Task: estimate the r2SCAN result for LiPrGe2 (Pnma).
Answer: conventional cell volume (16 atoms) 338.1 Å³ and volume per atom 21.13 Å³

Q: What does r2SCAN give for SrLaAlO4 (I4mm)?
A: The conventional cell volume (14 atoms) is 177.4 Å³.

Q: What does r2SCAN give for Ag2CuAl3 (P3m1)?
A: The conventional cell volume is 92.97 Å³ and the number of formula units Z is 1.

Task: estimate the r2SCAN+U result for monoclinic Cu2 F2 H3 K1 O8 P2 (C2/m).
Answer: conventional cell volume (36 atoms) 396.7 Å³

Task: estimate the TPSS result for cubic Ag1 Au1 Ca2 (Fm-3m).
Answer: conventional cell volume (Z = 4) 389.6 Å³

Task: estimate the PBEsol result for tetragonal Al2 Co1 Fe1 (P4/mmm).
Answer: conventional cell volume (4 atoms) 45.40 Å³ and volume per atom 11.35 Å³

Q: What does r2SCAN give for tetragonal Lu1 Sb1 Sr1 (I4/mmm)?
A: The conventional cell volume (Z = 4) is 383.8 Å³ and the volume per atom is 31.99 Å³.

Q: What does r2SCAN+rVV10 give for monoclinic Ba3 N2 O3 W1 (Cc)?
A: The conventional cell volume is 657.7 Å³, the number of formula units Z is 4 and the volume per atom is 18.27 Å³.

Q: What does PET-MAD-S 1.6 (machine-learned potential) give for Co2NiSi6 (P-3m1)?
A: The conventional cell volume is 113.4 Å³ and the number of formula units Z is 1.

Task: estimate the r2SCAN+rVV10 result for Au2TeSe (Cm).
Answer: conventional cell volume 197.8 Å³ and number of formula units Z 2

Q: What does PBEsol give for monoclinic Cd1 Sb4 Sn2 Sr2 Zn1 (Cm)?
A: The conventional cell volume (20 atoms) is 582.1 Å³.

Q: What does PET-OMAD-S (machine-learned potential) give for Ta (Im-3m)?
A: The conventional cell volume (2 atoms) is 35.33 Å³.

Q: What does PBE give for Ba3CdF8 (Pm)?
A: The conventional cell volume is 214.5 Å³ and the number of formula units Z is 1.

Q: What does r2SCAN+rVV10 give for orthorhombic Ag1 Na2 Sb1 (Cmcm)?
A: The conventional cell volume is 410.9 Å³ and the number of formula units Z is 4.

Q: What does r2SCAN give for orthorhombic Fe1 Hf2 Nb1 (Imm2)?
A: The conventional cell volume is 888.5 Å³ and the number of formula units Z is 12.

Q: What does PET-MAD-S 1.6+D3(BJ) (machine-learned potential) give for NaTaO3 (R-3)?
A: The conventional cell volume (hexagonal axes) is 376.6 Å³, the number of formula units Z is 6 and the volume per atom is 12.55 Å³.

Q: What does SevenNet-l3i5 (machine-learned potential) give for monoclinic Al1 Ga3 N6 Sc2 (C2/m)?
A: The conventional cell volume (24 atoms) is 245.0 Å³.

Task: estimate the LDA result for alpha-Al.
Answer: conventional cell volume 63.16 Å³, number of atoms in the cell 4 and volume per atom 15.79 Å³

Task: estimate the r2SCAN result for tetragonal Ag2 Al3 Co1 (P4/mmm).
Answer: conventional cell volume (6 atoms) 87.07 Å³ and volume per atom 14.51 Å³

Task: estimate the r2SCAN result for trigonal La1 O6 Pb1 Sb1 (P312).
Answer: conventional cell volume (9 atoms) 134.2 Å³

Task: estimate the MACE-MPA-0 (machine-learned potential) result for PbCdSe2 (P4/mmm).
Answer: conventional cell volume (8 atoms) 197.0 Å³

Q: What does r2SCAN give for monoclinic Ca3 Cl2 Nb4 O12 (C2/c)?
A: The conventional cell volume is 1156 Å³ and the number of atoms in the cell is 84.

Task: estimate the r2SCAN+rVV10 result for monoclinic Bi1 Cs2 S2 (Pc).
Answer: conventional cell volume 767.8 Å³, number of formula units Z 4 and volume per atom 38.39 Å³

Task: estimate the LDA result for tetragonal Cd1 O2 Zn1 (P4/mmm).
Answer: conventional cell volume 44.62 Å³ and number of formula units Z 1

Task: estimate the HSEsol result for hexagonal B1 N1 (P-6m2).
Answer: conventional cell volume 37.64 Å³, number of formula units Z 2 and volume per atom 9.410 Å³

Q: What does PBEsol give for tetragonal Co2 Si2 Zr1 (I4/mmm)?
A: The conventional cell volume is 131.4 Å³, the number of atoms in the cell is 10 and the volume per atom is 13.14 Å³.

Task: estimate the rev-vdW-DF2 result for BeS (P63/mmc).
Answer: conventional cell volume 49.35 Å³, number of formula units Z 2 and volume per atom 12.34 Å³

Q: What does SCAN give for Cr (Im-3m) (remark: doubtful)?
A: The conventional cell volume is 22.18 Å³ and the number of atoms in the cell is 2.

Q: What does PBEsol give for tetragonal Ca1 Cu1 Pt1 Si2 (I-4m2)?
A: The conventional cell volume is 164.7 Å³ and the number of formula units Z is 2.

Task: estimate the r2SCAN+rVV10 result for monoclinic Ag1 Sb1 Te1 (C2/m).
Answer: conventional cell volume (Z = 4) 334.3 Å³

Task: estimate the MACE-MPA-0 (machine-learned potential) result for tetragonal Ca1 Mo2 O8 Pb1 (I-4).
Answer: conventional cell volume 354.6 Å³ and number of atoms in the cell 24

Task: estimate the r2SCAN+rVV10 result for cubic Ba1 Pd1 (Fm-3m).
Answer: conventional cell volume 259.1 Å³ and number of atoms in the cell 8